First-principles data

## TlRu(SO<sub>4</sub>)<sub>2</sub> (R-3, rhombohedral)
DFT-r2SCAN results
energy above the hull (EAH): 0.0 meV atom⁻¹
cohesive energy: 4.39 eV/atom
ρ: 4.96 g/cm³
formation energy with SOC: -1.286 eV/atom

## YSc<sub>4</sub>As<sub>5</sub> (Immm, orthorhombic)
DFT-r2SCAN results
Drude plasma energy ħΩ_p: 2.38 eV
RMS Fermi velocity: 6.77 ×10⁵ m/s
product of resistivity and mean free path: 59.7 ×10⁻¹⁶ Ω m²
lowest plasma frequency ω<sub>p</sub>: 2.36 eV
maximum plasma frequency: 2.40 eV
resistivity × MFP along the best axis: 58.9 ×10⁻¹⁶ Ω m²

## Hf<sub>4</sub>CN<sub>3</sub> (Cmmm, orthorhombic)
DFT-PBEsol results
room-temperature resistivity: 12.0 μΩ cm

## Ti<sub>3</sub>SnO<sub>8</sub> (Immm, orthorhombic), electron transport
r2SCAN+SOC results
thermopower at 600 K for a doping level of 1e+18 cm⁻³: -684 uV/K
thermopower at 600 K for a doping level of 1e+19 cm⁻³: -486 uV/K
thermopower at 600 K for a doping level of 1e+20 cm⁻³: -295 uV/K
thermopower at 600 K for a doping level of 1e+21 cm⁻³: -134 uV/K

## WTiSiGe<sub>3</sub> (C2, monoclinic)
DFT-r2SCAN results
V/N: 15.1 Å³/atom

## Ni9In2Sn (P4/mmm)
DFT-r2SCAN results
DOS at E<sub>F</sub>: 0.77 per eV per atom

## LaOI/Cu<sub>2</sub>WS<sub>4</sub> heterobilayer
HSE06 with r2SCAN's spin-orbit shift results
computed bandgap of Cu<sub>2</sub>WS<sub>4</sub>: 2.48 eV
computed bandgap of LaOI: 4.50 eV

## CuAu-ordered GaAlAs2 (P-4m2)
DFT-r2SCAN results
maximum phonon frequency: 394 cm⁻¹
ω<sub>LO</sub>,max at Γ: 394 cm⁻¹
first moment of the normalized phonon density of states: 211 cm⁻¹
Debye temperature Θ<sub>D</sub> based on the mean phonon frequency ⟨ω⟩: 405 K
maximum phonon gap width Δω<sub>max</sub>: 56 cm⁻¹
vibrational zero-point energy: 39.2 meV atom⁻¹

## IrPdZnSn (I-4m2, tetragonal)
DFT-r2SCAN results
Drude plasma energy ħΩ_p: 6.25 eV
RMS Fermi velocity: 8.76 ×10⁵ m/s
product of resistivity and mean free path: 12.0 ×10⁻¹⁶ Ω m²
lowest plasma frequency ω<sub>p</sub>: 5.08 eV
maximum plasma frequency: 8.11 eV
resistivity × MFP along the best axis: 7.31 ×10⁻¹⁶ Ω m²

## Sb<sub>2</sub>OS<sub>2</sub> (Cmc2<sub>1</sub>, orthorhombic)
r2SCAN+SOC results
r2SCAN E<sub>g</sub> w/ SOC: 0.71 eV

## Tl<sub>2</sub>Sc<sub>2</sub>PaS<sub>6</sub> (C2/m, monoclinic)
r2SCAN+rVV10 results
energy above the hull (EAH): 42 meV atom⁻¹
cohesive energy: 5.15 eV/atom
ρ: 5.33 g/cm³
formation energy with SOC: -1.626 eV/atom

## HgCdTe2 (P3m1), (10-10) surface, ending in HgTe over CdTe, from the bulk band edges
r2SCAN+rVV10 results
surface electron affinity (EA): 5.10 eV

## Y2GaIrW2O12 (P21), (001) surface, on: cation
DFT-r2SCAN results
remark: with the H2O split
E<sub>ad</sub> of H<sub>2</sub>O on a metal(loid) cation: -2.29 eV

## Mg<sub>4</sub>TiN<sub>4</sub> (P-1, triclinic), neutral Mg vacancy defect, site 2i at 0.25 0.74 0.5, Mg-rich
DFT-r2SCAN results
E<sub>f</sub> (unrelaxed): 6.47 eV
change in total magnetic moment: 0.0 μ_B

## AlB2 (P6/mmm), +1.2% uniaxial strain along [11-20]
DFT-r2SCAN results
V/N: 8.5 Å³/atom

## TlCuScCl<sub>6</sub> (C2, monoclinic)
r2SCAN+U+rVV10 results
net magnetization: 0.00 μB/atom